Task: estimate the r2SCAN+rVV10 with HSE06 band edges result for Al on Zn's site in Zn3BeTe4 [I-42m] (site 4d at 0 0.5 0.25).
Answer: ZPL position for hole capture by a center of charge -1 2.10 eV, E_rel (h⁺ capture at q = -1) 0.58 eV, average phonon energy for hole capture in charge state -1 18 meV, Huang–Rhys factor (lower bound) for hole capture in the -1 charge state 32.4, classical barrier for nonradiative hole capture in charge state -1 0.98 eV and peak photon energy emitted if hole capture by the -1 charge state is radiative 1.51 eV

Q: What does HSE give for Mn incorporated on the C sublattice in 4H-CSi (2a position with (x, y, z) = (0, 0, 0.19))?
A: The 0–0 transition energy for electron capture starting from charge state +2 is 1.67 eV, the Franck–Condon relaxation energy on electron trapping by the +2 charge state is 0.59 eV, the PL band maximum ħω_max for radiative capture of a CBM electron in charge state +2 is 1.08 eV and the PL FWHM (300 K, electron capture, initial charge +2) is 0.48 eV.

Q: What does r2SCAN+rVV10 with HSE06 band edges give for the tellurium vacancy (VTe) in ordered Mg0.5Cd0.5Te [Pmc2_1, orthorhombic] (Wyckoff position 2a (0, 0.16, 0.63)) (remark: further charges may be stable)?
A: The ZPL position for hole capture by a center of charge +1 is 1.40 eV, the average phonon energy for hole capture in charge state +1 is 12 meV and the classical barrier for nonradiative hole capture in charge state +1 is 0.03 eV.

Task: estimate the r2SCAN with HSE06 band edges result for O vacancy in Sr2Ca(BO3)2 [R-3m] (remark: further charges may be stable; The perfect crystal gains by a distortion that a defect or a carrier set off in another calculation, so it is probably unstable at 0 K, and these numbers are for the undistorted form).
Answer: ZPL position for hole capture by a center of charge +1 2.67 eV, E_rel (h⁺ capture at q = +1) 2.15 eV, average phonon energy for hole capture in charge state +1 78 meV, Huang–Rhys factor (lower bound) for hole capture in the +1 charge state 27.5 and classical barrier for nonradiative hole capture in charge state +1 0.03 eV

Task: estimate the r2SCAN+rVV10 with HSE06 band edges result for O on Te's site in Rb5LiO2Te [P4/mmm].
Answer: 0–0 transition energy for electron capture starting from charge state +1 1.42 eV, Franck–Condon relaxation energy on electron trapping by the +1 charge state 0.48 eV, average phonon energy ⟨ħω⟩ for electron trapping at a defect of charge +1 22 meV, lower limit of the Huang-Rhys parameter for electron capture at q = +1 22.1 and PL band maximum ħω_max for radiative capture of a CBM electron in charge state +1 0.94 eV

Task: estimate the r2SCAN with HSE06 band edges result for a native oxygen interstitial (O_{i}) in CaGeO3 [P-1, triclinic].
Answer: 0–0 transition energy for electron capture starting from charge state -1 2.92 eV, Franck–Condon relaxation energy on electron trapping by the -1 charge state 1.73 eV, average phonon energy ⟨ħω⟩ for electron trapping at a defect of charge -1 65 meV, lower limit of the Huang-Rhys parameter for electron capture at q = -1 26.8, classical energy barrier to non-radiative electron capture by the defect in charge state -1 0.20 eV and PL band maximum ħω_max for radiative capture of a CBM electron in charge state -1 1.19 eV

Task: estimate the r2SCAN with HSE06 band edges result for the zinc vacancy (VZn) in ordered Cd0.8Zn0.2S [R3m, rhombohedral] (remark: further charges may be stable).
Answer: 0–0 transition energy for electron capture starting from charge state -1 1.01 eV, Franck–Condon relaxation energy on electron trapping by the -1 charge state 0.50 eV, average phonon energy ⟨ħω⟩ for electron trapping at a defect of charge -1 23 meV, lower limit of the Huang-Rhys parameter for electron capture at q = -1 21.7, classical energy barrier to non-radiative electron capture by the defect in charge state -1 0.13 eV and PL band maximum ħω_max for radiative capture of a CBM electron in charge state -1 0.51 eV

Task: estimate the r2SCAN with HSE06 band edges result for a manganese dopant on a zinc site (Mn_{Zn}) in Zn4V2O9 [P2_1, monoclinic] (Wyckoff position 2a (0.28, 0.7, 0.39)).
Answer: ZPL position for hole capture by a center of charge 0 2.04 eV, E_rel (h⁺ capture at q = 0) 0.89 eV, average phonon energy for hole capture in charge state 0 61 meV, Huang–Rhys factor (lower bound) for hole capture in the 0 charge state 14.6, classical barrier for nonradiative hole capture in charge state 0 0.37 eV and peak photon energy emitted if hole capture by the 0 charge state is radiative 1.15 eV

Q: What does r2SCAN+rVV10 with HSE06 band edges give for a nitrogen dopant on an oxygen site (NO) in C10H8Cl4O6Pb [C2/c, monoclinic] (Wyckoff position 8f (0.12, 0.09, 0.71))?
A: The 0–0 transition energy for electron capture starting from charge state 0 is 2.75 eV, the Franck–Condon relaxation energy on electron trapping by the 0 charge state is 1.35 eV, the average phonon energy ⟨ħω⟩ for electron trapping at a defect of charge 0 is 79 meV, the classical energy barrier to non-radiative electron capture by the defect in charge state 0 is 0.37 eV, the PL band maximum ħω_max for radiative capture of a CBM electron in charge state 0 is 1.40 eV and the PL FWHM (300 K, electron capture, initial charge 0) is 0.81 eV.

Task: estimate the DD-RSH-CAM result for a copper dopant on an yttrium site (CuY) in yttrium aluminum garnet (Y3Al5O12).
Answer: ZPL position for hole capture by a center of charge -2 5.98 eV, E_rel (h⁺ capture at q = -2) 1.34 eV, average phonon energy for hole capture in charge state -2 64 meV, classical barrier for nonradiative hole capture in charge state -2 4.01 eV, peak photon energy emitted if hole capture by the -2 charge state is radiative 4.64 eV and 300 K emission peak width (FWHM) for capture of a VBM hole by the -2 charge state 0.75 eV

Task: estimate the r2SCAN with HSE06 band edges result for a tantalum dopant on a tungsten site (TaW) in scheelite-type BaWO4 [I4_1/a, tetragonal] (remark: further charges may be stable).
Answer: 0–0 transition energy for electron capture starting from charge state 0 4.45 eV, Franck–Condon relaxation energy on electron trapping by the 0 charge state 0.99 eV, average phonon energy ⟨ħω⟩ for electron trapping at a defect of charge 0 53 meV, lower limit of the Huang-Rhys parameter for electron capture at q = 0 18.6, classical energy barrier to non-radiative electron capture by the defect in charge state 0 3.02 eV and PL band maximum ħω_max for radiative capture of a CBM electron in charge state 0 3.46 eV

Task: estimate the r2SCAN with HSE06 band edges result for Hf on Sr's site in Sr2Hf3O8 [C2/m] (remark: further charges may be stable).
Answer: ZPL position for hole capture by a center of charge +1 4.87 eV, E_rel (h⁺ capture at q = +1) 1.26 eV, average phonon energy for hole capture in charge state +1 58 meV, Huang–Rhys factor (lower bound) for hole capture in the +1 charge state 21.8, classical barrier for nonradiative hole capture in charge state +1 2.60 eV and peak photon energy emitted if hole capture by the +1 charge state is radiative 3.61 eV